{"compound": "vanadium molybdenum nitride (VMoN)", "space_group": "P4/nmm", "method": "DFT (r2SCAN)", "unit cell volume (6 atoms) [Å³]": 66.07}
{"compound": "RbGaPo2", "space_group": "I4/mcm", "method": "DFT (r2SCAN)", "volume of the unit cell [Å³]": 597.4, "number of atoms in the cell": 16, "volume per atom [Å³]": 37.34}